Computed values

According to DFT-LDA, CuAu-ordered Ga2AsP has a unit cell volume (4 atoms) of 84.63 Å³ and a volume per atom of 21.16 Å³. At the HSE level, PtCuAl in Ama2 shows a unit cell volume (Z = 4) of 164.1 Å³. According to r²SCAN, Sc2O in P-3m1 has a unit cell volume (Z = 1) of 46.20 Å³ and a volume per atom of 15.40 Å³. At the HSE level, RbCdIrCl6 in P312 shows a unit cell volume (9 atoms) of 273.1 Å³ and a volume per atom of 30.34 Å³. At the rigid-ion Morse (force field) level, BaSr2O3 in P-3m1 shows a unit cell volume of 109.1 Å³ and a number of atoms in the cell of 6. At the r²SCAN level, Sr3Co2O6 in I4/mmm shows a unit cell volume (Z = 2) of 290.3 Å³ and a volume per atom of 13.20 Å³. According to GGA-PBEsol, Si6C3Sn2Ge in Fmm2 has a unit cell volume of 850.2 Å³ and a number of atoms in the cell of 48. According to r²SCAN, Zr2ReRh in Pm-3m has a unit cell volume of 283.5 Å³ and a number of formula units Z of 4. At the optB88-vdW level, PdAuSn in I4mm shows a unit cell volume of 116.4 Å³ and a number of atoms in the cell of 6. At the GGA-PBE level, NiPdAs in P-62m shows a unit cell volume (Z = 3) of 128.2 Å³. At the r2SCAN+U level, NiMnO(PO4) in C2/c shows a unit cell volume of 345.9 Å³ and a number of formula units Z of 4. At the r2SCAN+rVV10 level, NaLiSi10O21 in P-1 shows a unit cell volume (66 atoms) of 862.6 Å³. According to EAM (force field), W3Ta3Co7 in R3m has a unit cell volume (hexagonal axes, 39 atoms) of 538.0 Å³. According to GGA-PBE, Be2YNbSi2 in P-3m1 has a unit cell volume of 89.85 Å³, a number of atoms in the cell of 6 and a volume per atom of 14.98 Å³. According to r2SCAN+rVV10, rhombohedral lanthanum aluminate has a unit cell volume (hexagonal axes) of 324.6 Å³, a number of formula units Z of 6 and a volume per atom of 10.82 Å³. At the PBEsol+D3 level, MgGaAlSe2STe in P1 shows a unit cell volume of 176.3 Å³ and a number of atoms in the cell of 7.